DFT results

We ran DFT (r2SCAN) on Lu2Cr4Al3C3 (C2/m) and found that its maximum local magnetic moment is 1.25 μB, its saturation magnetization is 0.00 T, its absolute value of the spin polarization at EF is 0.0 % and its E(lowest non-FM order) − E(FM) is -5 meV per magnetic atom.
When V2AlB5 (R-3m) is calculated with DFT (r2SCAN), the maximum local magnetic moment is 0.60 μB, the saturation magnetization is 0.00 T, the absolute value of the spin polarization at EF is 0.0 % and the E(lowest non-FM order) − E(FM) is -5.7 meV per magnetic atom.
When NaMnF5 (C2/c) is calculated with DFT (r2SCAN) (remark: the magnetic order is undecided), the maximum local magnetic moment is 2.36 μB, the saturation magnetization is 0.00 T and the E(lowest non-FM order) − E(FM) is 0.0 meV per magnetic atom.
When V7Al3 (Cm) is calculated with DFT (r2SCAN), the maximum local magnetic moment is 1.85 μB, the saturation magnetization is 0.00 T and the absolute value of the spin polarization at EF is 0.0 %.
When Gd3O4I (R-3m) is calculated with BEEF-vdW (remark: the magnetic order is undecided), the maximum local magnetic moment is 6.76 μB, the saturation magnetization is 0.54 T and the E(lowest non-FM order) − E(FM) is -4 meV per magnetic atom.
When Na8Sr3MgNi4F24 (P1) is calculated with r2SCAN+U (remark: the magnetic order is undecided), the maximum local magnetic moment is 1.74 μB, the saturation magnetization is 0.18 T and the E(lowest non-FM order) − E(FM) is 0.0 meV per magnetic atom.
When LiMnGe2O6 (Pmna) is calculated with r2SCAN+U+rVV10, the maximum local magnetic moment is 3.28 μB, the saturation magnetization is 0.00 T and the E(lowest non-FM order) − E(FM) is -1.6 meV per magnetic atom.
We ran r2SCAN+rVV10 on MnPS4 (P-1) and found that its maximum local magnetic moment is 3.60 μB, its saturation magnetization is 0.00 T and its E(lowest non-FM order) − E(FM) is -8.6 meV per magnetic atom.
When Li2BaEuSb2 (P-3m1) is calculated with r2SCAN+rVV10 (remark: the magnetic order is undecided), the maximum local magnetic moment is 6.90 μB, the saturation magnetization is 0.48 T, the absolute value of the spin polarization at EF is 100 % and the E(lowest non-FM order) − E(FM) is 3 meV per magnetic atom.
We ran r2SCAN+U on Cs2MnO3 (Imma) and found that its maximum local magnetic moment is 2.61 μB, its saturation magnetization is 0.00 T and its E(lowest non-FM order) − E(FM) is -72.9 meV per magnetic atom.
We ran r2SCAN+U on Cs2NiO3 (Cmcm) and found that its maximum local magnetic moment is 1.86 μB, its saturation magnetization is 0.00 T and its E(lowest non-FM order) − E(FM) is -246 meV per magnetic atom.
We ran r2SCAN+rVV10 on dilithium tetrachlorocuprate (C2/m) and found that its maximum local magnetic moment is 0.58 μB, its saturation magnetization is 0.00 T and its E(lowest non-FM order) − E(FM) is -6 meV per magnetic atom.